{"compound": "orthorhombic Sc2Ti2BiSb (scandium titanium bismuth antimonide)", "space_group": "No. 65", "method": "DFT (r2SCAN)", "formation enthalpy [eV atom⁻¹]": -0.65}
{"compound": "monoclinic Lu2WO6 (lutetium tungsten oxide)", "space_group": "No. 13", "system": "at 600 kelvin", "method": "DFT (r2SCAN)", "median mean free path of heat-carrying phonons [nm]": 21, "median group velocity of heat-carrying phonons [km/s]": 2.7, "median lifetime of the phonons responsible for heat conduction [ps]": 7.2}
{"compound": "tetragonal Be13C5N2", "space_group": "No. 123", "method": "r2SCANh", "atomic volume [Å3/atom]": 7.2}
{"compound": "cubic Co3Ag3Sb4 (cobalt silver antimonide)", "space_group": "No. 220", "method": "r2SCAN+rVV10", "formation enthalpy [eV atom⁻¹]": 0.26}